[r²SCAN] Y4CoNi3 [Pmm2]: bulk elastic modulus = 73 GPa